DFT results

| Compound | Symmetry | Case | measured | Functional | Remark | Result |
|---|---|---|---|---|---|---|
| cubic iron iridium oxide (Fe3IrO6) | Ia-3, #206 | (111) slab | - | r²SCAN | - | surface energy 1.18 J/m2 |
| 3R-WS2 | R3m | - | WS2 (P63/mmc): formation enthalpy = -62 kcal/mol, or -0.896 eV/atom (298 K) | HSE06+D3(BJ) | - | formation energy -1.02 eV/atom |
| monoclinic lanthanum thulium sulfide (LaTmS3) | P21/m, #11 | - | - | r²SCAN | - | bulk over shear modulus 2.08; longitudinal sound speed 4.79 km/s; transverse sound speed 2.60 km/s; mean sound speed 2.90 km/s; Debye temperature 302 K; minimum lattice thermal conductivity 0.68 W/(m K) |
| tetragonal thorium palladium phosphide (ThPdP2) | I-4m2, #119 | - | - | r²SCAN | - | volume 19.8 Å³/atom |
| Sc2Ni3Zn | P63/mmc | - | - | r²SCAN | - | plasma frequency 3.86 eV; rms Fermi velocity 3.70 ×10⁵ m/s; resistivity times mean free path 13.3 ×10⁻¹⁶ Ω m²; lowest plasma frequency 3.12 eV; highest plasma frequency 5.01 eV; resistivity times mean free path along best axis 9.31 ×10⁻¹⁶ Ω m² |
| Fm-3m TiN(100) on R-3m Sb2Te2Se(0001) | - | - | - | r2SCAN+rVV10 | this method failed a lab check: work of separation | work of separation 0.581 J/m² |
| tetragonal strontium calcium zirconium oxide (Sr2CaZr3O9) | P4/mmm, #123 | - | - | r2SCAN+rVV10 | - | volume 14.1 Å³/atom |
| tetragonal silver aluminum tin oxide (AgAlSnO4) | I-4, #82 | - | - | r²SCAN | doubtful: the gap is so narrow that the bands may be inverted | mean electron effective mass 1.07 m_e |
| Hf2Nb3Ge4 | Pnma | - | - | r²SCAN | - | density 9.87 g/cm³; energy above competing phases -50 meV/atom; cohesive energy 5.98 eV/atom; states at Fermi level 0.40 per eV per atom |
| orthorhombic calcium gold aluminum germanide (Ca2Au3Al4Ge2) | Cmmm, #65 | - | - | r²SCAN | - | mean Bader basin volume (Ca) 14.4 Å³; mean Bader basin volume (Au) 35.9 Å³; mean Bader basin volume (Al) 8.2 Å³; mean Bader basin volume (Ge) 26.1 Å³ |
| monoclinic Rb8O3Cl2 | C2/m, #12 | - | - | r2SCAN+rVV10 | - | theoretical band gap 0.99 eV |
| NiPd12Cu3 | P4/mmm | - | - | r²SCAN | - | volume 14.1 Å³/atom |